First-principles data

Ge3Se4Sn (C2/m) | GGA-PBEsol | volume of the unit cell 361.9 Å³ | number of formula units Z 2 | volume per atom 22.62 Å³
Ag10PdPt (C2/m) | GGA-PBEsol | volume of the conventional unit cell 389.9 Å³ | number of formula units Z 2
zhangpeishanite (BaClF) | vdW-DF2 | cell volume V (Z = 2) 149.9 Å³ | volume per atom 24.98 Å³
CoNa2O3 (Cmc21) | r²SCAN | unit cell volume (24 atoms) 333.8 Å³
Cd2SnGeP4 (I-4) | r²SCAN | unit cell volume 383.5 Å³ | number of formula units Z 2 | volume per atom 23.97 Å³
Pb5SnSe6 (P-3m1) | GGA-PBEsol | volume of the unit cell 334.7 Å³ | number of atoms in the cell 12 | volume per atom 27.89 Å³
AlHg2KS4 (I222) | r2SCAN+rVV10+SOC | cell volume (16 atoms) 402.2 Å³
AlB2-type HfB2 (P6/mmm) | r2SCAN+rVV10 | conventional cell volume (Z = 1) 29.55 Å³
Cs4CuO2RbSe (P4/mmm) | MACE-MPA-0 (machine-learned potential) | volume of the conventional unit cell 324.5 Å³ | number of atoms in the cell 9
PdSn2 (I41/acd) | GGA-PBE | cell volume 1081 Å³ | number of formula units Z 16
Au4In2Mg (I4/mmm) | GGA-PBEsol | unit cell volume 275.1 Å³ | number of formula units Z 2
HfMo2O8 (P-3m1) | r2SCAN+D4 | unit cell volume 175.8 Å³ | number of atoms in the cell 11